Calculated properties

Within r2SCAN with HSE06 band edges, a Zr_La center in LaYZn₂As₂O₂ (space group P4mm) (under the most favorable growth conditions for the defect) is found to have a midgap formation energy of 0.68 eV.
Au on Sr's site in SrAu2O4 (space group I41/a) (in equilibrium with the phases into which the crystal would decompose) was studied in r2SCAN with HSE06 band edges, where its midgap formation energy equals 3.64 eV.
Al on Mg's site in MgB2C2 (space group Cmce) (site 8d at 0.15 0 0, in the growth that favours it most) was studied in r2SCAN with HSE06 band edges, where its midgap formation energy equals 0.48 eV.
Within r2SCAN+rVV10 with HSE06 band edges, a Mg_Cu center in La₃CuSiSe₇ (space group P6₃) (under the most favorable growth conditions for the defect) (remark: further charges may be stable) is found to have a midgap formation energy of 0.36 eV.
Within r2SCAN with HSE06 band edges, Al on Ta's site in AlTaO4 (space group C2/m) (in the growth that favours it most) is found to have a midgap formation energy of 1.95 eV.
Within r2SCAN+rVV10 with HSE06 band edges, a Cl_F center in C₂₀H₁₀BF₂N₃S₄ (space group P1̄) (2i, frac. coords. 0.09 0.82 0.14, atomic μ fixed by the host's decomposition phases) is found to have a midgap formation energy of 1.08 eV.
Within r2SCAN with HSE06 band edges, an Oᵢ center in CaSeO₄ (space group I4₁/a) (atomic chemical potentials pinned by the products of host decomposition) is found to have a midgap formation energy of 3.00 eV.
Ge on P's site in AsP (space group C2/m) (in the growth that favours it most) was studied in r2SCAN+rVV10 with HSE06 band edges (remark: further charges may be stable), where its midgap formation energy equals 0.22 eV.
A Mg_Cu center in Cu₂CdSnSe₂S₂ (space group C2) (under the most favorable growth conditions for the defect) was studied in r2SCAN with HSE06 band edges, where its midgap formation energy equals 0.39 eV.
A F_Se center in Cd₄TeSe₂S (space group I4̄2m) (under the most favorable growth conditions for the defect) was studied in r2SCAN+rVV10 with HSE06 band edges (remark: further charges may be stable), where its midgap formation energy equals 0.78 eV.
Within r2SCAN+rVV10 with HSE06 band edges, a Sr_Ag center in CsAgO (space group I4/mmm) (under the most favorable growth conditions for the defect) is found to have a midgap formation energy of 2.52 eV.
Within r2SCAN+rVV10 with HSE06 band edges, a Sn_Sb center in orthorhombic Sb₂Se₃ (Wyckoff 4c, x = 0.03, y = 0.25, z = 0.24, in the chemical potential limit that most favors the defect) (remark: further charges may be stable; The perfect crystal gains by a distortion that a defect or a carrier set off in another calculation, so it is probably unstable at 0 K, and these numbers are for the undistorted form) is found to have a midgap formation energy of 0.89 eV.
Within r2SCAN+rVV10 with HSE06 band edges, As vacancy in Ca8AsP3I4 (space group R-3m) (in the growth that favours it most) (remark: further charges may be stable) is found to have a midgap formation energy of -0.20 eV.
Within r2SCAN+rVV10 with HSE06 band edges, As vacancy in InGa2As3 (space group Cc) (site 4a at 0.36 0.41 0.11, in the growth that favours it most) is found to have a midgap formation energy of 2.09 eV.
Within r2SCAN with HSE06 band edges, a V_Se center in Cu₂Al₂Se₃S (space group C2) (2a site (0, 0.73, 0), most favorable growth conditions for the defect) is found to have a midgap formation energy of 2.44 eV.
Within r2SCAN with HSE06 band edges, a Cl_S center in HoCuS₂ (space group Pnma) (Wyckoff 4c, x = 0.3, y = 0.25, z = 0.26, in the chemical potential limit that most favors the defect) (remark: further charges may be stable) is found to have a midgap formation energy of 0.87 eV.
Within r2SCAN+rVV10 with HSE06 band edges, a Hᵢ center in NaDySe₂ (space group R3̄m) (under the most favorable growth conditions for the defect) is found to have a midgap formation energy of 2.02 eV.
A V_P center in BeZnSi₂P₄ (space group I4̄) (under the most favorable growth conditions for the defect) was studied in r2SCAN with HSE06 band edges, where its midgap formation energy equals 2.54 eV.
Within r2SCAN with HSE06 band edges, a Sn_In center in Sr₂InTaO₆ (space group P2₁/c) (under the most favorable growth conditions for the defect) (remark: further charges may be stable) is found to have a midgap formation energy of -0.55 eV.
Zr on Y's site in SrY2O4 (space group Fd-3m) (in the growth that favours it most) was studied in r2SCAN with HSE06 band edges (remark: further charges may be stable), where its midgap formation energy equals -1.29 eV.
Within r2SCAN with HSE06 band edges, a V_O center in Sm₂CoScO₆ (space group P2₁/c) (crystallographic site 4e at (0.33, 0.03, 0.24), synthesis conditions most favoring the defect) (remark: further charges may be stable) is found to have a midgap formation energy of 2.49 eV.
A V_Se center in Zn₂SeS (space group P4̄m2) (under the most favorable growth conditions for the defect) was studied in r2SCAN with HSE06 band edges (remark: further charges may be stable), where its midgap formation energy equals 2.05 eV.
Within r2SCAN+rVV10 with HSE06 band edges, a V_Mo center in W₂MoSe₆ (space group P6̄m2) (under the most favorable growth conditions for the defect) is found to have a midgap formation energy of 3.29 eV.
A V_O center in delafossite CuRhO₂ (under the most favorable growth conditions for the defect) was studied in r2SCAN with HSE06 band edges (remark: further charges may be stable), where its midgap formation energy equals 1.52 eV.